crystal  space group  case  functional  remark  result  experimental value
Fm-3m K2S(110) on Pca21 ZrO2(110)  -  -  r²SCAN+rVV10  -  work of interfacial separation 1.43 J m-2; shortest interatomic distance across the interface 2.49 angstrom; interfacial dipole -1.16 eV  -
Ca2AgBiS4  Fmm2  Ag on Ca's site, in the growth that favours it most  r²SCAN with HSE06 band edges  further charges may be stable  midgap formation energy 0.02 eV  -
KAg2RhF6  No. 148  -  r2SCAN  -  principal component of the electric field gradient at the rhodium site -0.57 ×10²¹ V/m²; Rh-site field-gradient asymmetry parameter 0.00; principal component of the electric field gradient at the fluorine site 13.2 ×10²¹ V/m²; F-site field-gradient asymmetry parameter 0.19  -
BiScSbO6  No. 163  -  HSE06  -  calculated fundamental gap including spin–orbit effects 0.00 eV  -
TlSrLaBr6  P-31c  -  r²SCAN+rVV10  -  calculated band gap 3.75 eV  -
Ti(CO3)2  P21/c  -  r2SCAN  -  distance between the nearest carbon and oxygen atoms 1.26 angstrom; distance between the nearest titanium and oxygen atoms 1.91 angstrom  -
TbPd2Ge2  No. 139  -  r2SCAN  -  shear elastic modulus 40.5 GPa; Young's modulus 110 GPa; Poisson ratio (ν) 0.35; calculated density 9.44 g/cm^3; B 123 GPa; elastic anisotropy index Aᵁ 0.34  -
NaAcNbN3  No. 15  -  r2SCAN  -  Bader partial charge averaged over Na sites 0.83 e; Bader partial charge averaged over Ac sites 2.05 e; Bader partial charge averaged over Nb sites 2.28 e; Bader partial charge averaged over N sites -1.72 e  -
SrTeSe2  No. 36  -  r²SCAN+rVV10  -  E above hull 63 meV per atom; cohesive energy 3.62 eV per atom; calculated density 4.95 g/cm^3; formation energy with SOC -1.152 eV per atom  -
InS  No. 58  -  r2SCAN  -  frequency of the lowest Γ-point optical mode (negative values denote imaginary frequencies) 41.42 1/cm; average high-frequency dielectric constant 7.829; direction-averaged n(0) 2.798  -
C14H18Br2At2N2  No. 2  uniaxial strain ε = +1.5% along [100]  PET-MAD-S 1.6 (machine-learned potential)  -  ΔE vs. the undeformed cell 0.106 meV per atom; σ (uniaxial, tension positive) 0.075 GPa  -
KGaSiS4  I-4  -  vdW-DF2  -  bulk modulus B_0 26 GPa  -
bixbyite In2O3  No. 206  pair made of a Mg-for-In substitution and a Zn-for-In substitution  r2SCAN  -  complex binding energy (energy released on pairing) for Mg(In) (q = 0) + Zn(In) (q = 0) → (Mg(In)–Zn(In)) (q = 0) 0.72 eV; complex binding energy (energy released on pairing) for Mg(In) (q = -1) + Zn(In) (q = -1) → (Mg(In)–Zn(In)) (q = -2) -0.38 eV  -
L12 TiRh3  -  -  LDA  -  lattice constant a 3.770 angstrom  a = 3.845 Å (annealed at 600 to 900 C)
YAmV2O8  No. 119  -  HSE06  -  calculated smallest valence-to-conduction band separation at the same k-point 2.93 eV  -
CaCoIr  Imma  -  r2SCAN  metallic, and in good metals electrons carry most of the heat  Pugh ratio (K/G) 2.28; v_l 4.50 km s⁻¹; S-wave velocity V_S 2.37 km s⁻¹; average speed of sound 2.65 km s⁻¹; Debye characteristic temperature 307 K; minimum lattice contribution to the thermal conductivity 0.78 W/mK  -
rocksalt AgCl(311) surface  No. 225  top layer a half layer of Cl, then Ag, from the bulk band edges  HSE06  -  VBM depth below vacuum 6.67 eV  AgCl (Fm-3m): surface ionisation energy = 7.55 eV (UPS)
Na3ScU2N6  No. 12  -  r2SCAN  -  distance between the nearest uranium and nitrogen atoms 2.19 angstrom; distance between the nearest scandium and nitrogen atoms 2.29 angstrom; distance between the nearest sodium and nitrogen atoms 2.58 angstrom  -
AgBiCr2O8  I-4  -  GW (G0W0@r²SCAN)  -  calculated smallest valence-to-conduction band separation at the same k-point 2.49 eV; renormalisation factor Z at the valence-band maximum 0.68; Z_CBM 0.70; calculated fundamental gap including spin–orbit effects 2.27 eV; calculated smallest same-k valence-to-conduction gap with SOC 2.30 eV  -
Pt3Au5  No. 65  -  r2SCAN  -  bulk modulus B_0 193 GPa  -
Fe3Rh4  No. 139  -  r2SCAN  -  imaginary part of the interband dielectric function at 0.5 eV 46; imaginary part of the interband dielectric function at 0.75 eV 45; imaginary part of the interband dielectric function at 1 eV 49; imaginary part of the interband dielectric function at 1.25 eV 47; imaginary part of the interband dielectric function at 1.5 eV 42; imaginary part of the interband dielectric function at 2 eV 25  -
NaSrP3O9  No. 2  T/K = 300  r2SCAN  -  upper cut-off frequency enclosing 50% of the integrated spectral thermal conductivity κ(ω) 56 1/cm; upper cut-off frequency enclosing 90% of the integrated spectral thermal conductivity κ(ω) 522 1/cm  -
Ga2Se2Te  Cc  neutral Te vacancy, 40-atom cell  LDA  -  calculated largest energy gap near the Fermi level 0.841 eV; calculated occupied-unoccupied gap 0.841 eV  -
FrRu(SO4)2  No. 12  -  r2SCAN  -  principal component of the electric field gradient at the francium site -18.6 ×10²¹ V/m²; Fr-site field-gradient asymmetry parameter 0.62; principal component of the electric field gradient at the ruthenium site -16.7 ×10²¹ V/m²; Ru-site field-gradient asymmetry parameter 0.62; Ru quadrupolar coupling magnitude 186 MHz; max. NQR freq. (Ru) 52.5 MHz  -
CeRu3Si2  No. 191  -  r2SCAN  -  shear elastic modulus 68.1 GPa; Young's modulus 182 GPa; Poisson ratio (ν) 0.33; calculated density 8.51 g/cm^3; B 177 GPa; elastic anisotropy index Aᵁ 6.8  -
BaZnF4  No. 36  -  PBE  -  bulk modulus B_0 56 GPa  -
Li6CrF12  No. 148  -  r2SCAN  -  volume 9.9 A^3/atom  -
B4PAs2Sb  No. 160  -  SevenNet-l3i5 (machine-learned potential)  -  frequency of the lowest Γ-point optical mode (negative values denote imaginary frequencies) 79.22 1/cm  -
CoMoTeO6  No. 18  -  r²SCAN+U+rVV10  -  mean on-site interatomic force constant (IFC) for Co 139 N/m; mean on-site interatomic force constant (IFC) for Mo 889 N/m; mean on-site interatomic force constant (IFC) for Te 398 N/m; mean on-site interatomic force constant (IFC) for O 239 N/m  -
a-Co-B-Sc (15 at.% B and 10 at.% Sc, balance Co)  -  -  r2SCAN  a learned potential made the glass  mass density (ρ) 7.557 g/cm^3; formation energy E_f -0.036 eV per atom  -
Co2PdAu6  No. 12  -  PBEsol  -  formation enthalpy 0.15 eV per atom  -
InSnSbSe  R3m  holes  HSE06 + spin-orbit coupling  -  thermopower at 600 K for a doping level of 1e+18 cm⁻³ 25 uV/K; thermopower at 600 K for a doping level of 1e+19 cm⁻³ 30 uV/K; thermopower at 600 K for a doping level of 1e+20 cm⁻³ 58 uV/K; thermopower at 600 K for a doping level of 1e+21 cm⁻³ 44 uV/K  -